r²SCAN predicts that KRb₃Cd₂Cl₄Br₄ (space group Amm2) has a conventional cell volume of 923.9 Å³, a number of formula units Z of 2 and a volume per atom of 33.00 Å³.

PET-MAD-S 1.6 (machine-learned potential) gives CaY₆Li (space group P-6m2) a conventional cell volume of 261.1 Å³ and a number of formula units Z of 1.

GGA-PBEsol predicts that Ba2CaNAs (space group P4/mmm) has a conventional cell volume (5 atoms) of 138.6 Å³.

r²SCAN gives Nb₂NiZn (space group P4/mmm) a conventional cell volume (Z = 1) of 59.76 Å³ and a volume per atom of 14.94 Å³.

SevenNet-l3i5 (machine-learned potential) predicts that Ni2PbO4 (space group Fd-3m) has a conventional cell volume of 686.6 Å³ and a number of formula units Z of 8.

r²SCAN gives Zn2GeON2 (space group P63mc) a conventional cell volume of 412.9 Å³, a number of atoms in the cell of 36 and a volume per atom of 11.47 Å³.

r²SCAN predicts that Ta2PdGa3 (space group P63/mmc) has a conventional cell volume of 183.0 Å³, a number of atoms in the cell of 12 and a volume per atom of 15.25 Å³.

MACE-MPA-0 (machine-learned potential) predicts that Ag₃P (silver(I) phosphide) (space group Pm-3m) has a conventional cell volume (Z = 1) of 111.4 Å³.